Simulation summary

## Mg1 Pt2 Y1 (space group P4/mmm, tetragonal)
PBEsol results
unit cell volume: 72.59 Å³
number of atoms in the cell: 4

## H7 K2 Ni1 (space group R3̄m, rhombohedral)
PBE results
unit cell volume (hexagonal axes): 812.4 Å³
number of formula units Z: 6

## WSiN2 (space group P3m1)
r²SCAN results
unit cell volume: 41.54 Å³
number of formula units Z: 1

## Ag2 Ge1 O4 Sr1 (space group I222, orthorhombic)
HSE06 results
unit cell volume: 237.1 Å³
number of formula units Z: 2

## Co2 Mn1 Pb2 Ru1 (space group P3̄m1, trigonal)
PET-OMat-S (machine-learned potential) results
unit cell volume (Z = 1): 95.10 Å³

## Pt2 Ru1 Zn1 (space group I4̄m2, tetragonal)
TM results
unit cell volume (Z = 2): 113.6 Å³

## Ba2 Hg1 N1 Ru1 (space group P4/mmm, tetragonal)
HSE06 results
unit cell volume: 128.9 Å³
number of atoms in the cell: 5

## orthorhombic antiperovskite Ca₃SiO (space group Pnma, orthorhombic)
SOGGA results
unit cell volume: 404.4 Å³
number of atoms in the cell: 20

## Cs1 Sb1 Te2 (space group R3m, rhombohedral)
HSE06 results
unit cell volume (hexagonal axes, 12 atoms): 472.4 Å³

## Ir2 Ni1 Si2 (space group P3̄m1, trigonal)
r²SCAN results
unit cell volume: 66.98 Å³
number of atoms in the cell: 5

## Al2 La1 Pd1 Pt1 (space group P4/nmm, tetragonal)
PBEsol results
unit cell volume: 191.4 Å³
number of atoms in the cell: 10

## Pb1 Pd1 Tl6 (space group I4/m, tetragonal)
r²SCAN results
unit cell volume: 904.6 Å³
number of atoms in the cell: 32
volume per atom: 28.27 Å³

## Bi2CdTiO6 (space group R3)
HSE06 results
unit cell volume (hexagonal axes, Z = 3): 419.1 Å³

## Sn2GeSi5 (space group Amm2)
r²SCAN results
unit cell volume (16 atoms): 380.8 Å³

## bromine pentafluoride (space group P1̄, triclinic)
r²SCAN+rVV10 results
unit cell volume: 333.1 Å³
number of atoms in the cell: 24

## In1 Y5 (space group P4/mmm, tetragonal)
r²SCAN results
unit cell volume: 186.7 Å³
number of atoms in the cell: 6

## BaCaAlNbO6 (space group F-43m)
r²SCAN results
unit cell volume (Z = 4): 480.8 Å³
volume per atom: 12.02 Å³

## Pd2O3 (space group Cmmm)
r²SCAN results
unit cell volume (20 atoms): 227.2 Å³

## C2 Mo1 N4 Zr5 (space group P6̄m2, hexagonal)
OFR2 results
unit cell volume (12 atoms): 142.9 Å³
volume per atom: 11.91 Å³

## PbSn4Se5 (space group I4/mmm)
PBEsol results
unit cell volume (Z = 2): 534.1 Å³
volume per atom: 26.70 Å³

## ZnInAlS4 (space group I-4)
PET-OMat-S (machine-learned potential) results
unit cell volume: 326.7 Å³
number of atoms in the cell: 14
volume per atom: 23.33 Å³

## Ir3 Sn1 (space group Pm3̄m, cubic)
r²SCAN results
remark: doubtful
unit cell volume: 62.13 Å³
number of atoms in the cell: 4
volume per atom: 15.53 Å³

## Bi3 Lu1 O6 (space group R3, rhombohedral)
r²SCAN+D4 results
unit cell volume (hexagonal axes, Z = 3): 462.6 Å³
volume per atom: 15.42 Å³

## palladium
RPBE results
unit cell volume (4 atoms): 62.77 Å³